With r2SCAN+rVV10, we obtain for Sr2SiSe4 (Ama2) a S_vib(50 K) of 42.7 J/(mol K), a S_vib(100 K) of 109.2 J/(mol K), a S_vib(200 K) of 203.7 J/(mol K), a S_vib(298 K) of 266.7 J/(mol K), a S_vib(600 K) of 384.3 J/(mol K) and a S_vib(1000 K) of 472.5 J/(mol K). With DFT-r2SCAN, we obtain for ScCrMnC2 (C2/m) an energy above the hull (EAH) of 104 meV atom⁻¹, a cohesive energy of 5.42 eV/atom, a N(EF) of 0.31 per eV per atom, a γ_band of 3.70 mJ/(mol K²) and a density of 5.16 g/cm^3.